According to DFT (r2SCAN), rhombohedral As2Li4Sr (R-3m) has a calculated Kane energy of the transition across the least direct gap of 1.56 eV.